Calculated properties

When In3SbTe2 (space group C2/m) is calculated with PET-OMAD-S (machine-learned potential), the unit cell volume is 340.4 Å³ and the number of formula units Z is 2.
When NaPt3C (space group P6/mmm) is calculated with r2SCAN, the unit cell volume (Z = 2) is 146.7 Å³.
When YPd3N2I2 (space group Cc) is calculated with r2SCAN, the volume of the unit cell is 724.3 Å³ and the number of formula units Z is 4.
When HfNiGe₂Si₂ (space group No. 22) is calculated with LDA, the unit-cell volume is 357.6 Å³ and the number of atoms in the cell is 24.
When ZrV₂S₅ (space group No. 12) is calculated with r²SCAN+rVV10, the unit cell volume (128 atoms) is 2427 Å³ and the volume per atom is 18.96 Å³.
We ran PET-OMat-S (machine-learned potential) on Li2IrMoO6 (space group R3) and found that its unit cell volume (hexagonal axes, 30 atoms) is 307.2 Å³.
When Pt₅Ag₄ (space group No. 139) is calculated with MACE-MPA-0 (machine-learned potential), the volume of the conventional unit cell is 295.4 Å³ and the number of atoms in the cell is 18.
When LaYAu₄ (space group No. 123) is calculated with r²SCAN+rVV10, the unit cell volume (6 atoms) is 131.7 Å³ and the volume per atom is 21.95 Å³.
We ran r2SCAN on ordered Mg₀.₂₅Zn₀.₇₅O (space group No. 36) and found that its conventional cell volume is 379.2 Å³ and its number of atoms in the cell is 32.
When YRh₂O₆ (space group No. 162) is calculated with r2SCAN, the conventional cell volume (9 atoms) is 109.8 Å³ and the volume per atom is 12.20 Å³.
When FeCo10B3 (space group Fm-3m) is calculated with r2SCAN, the cell volume is 1107 Å³ and the number of formula units Z is 8.
We ran r²SCAN+rVV10 on PbSnSe2 (space group Amm2) and found that its conventional cell volume (8 atoms) is 218.8 Å³.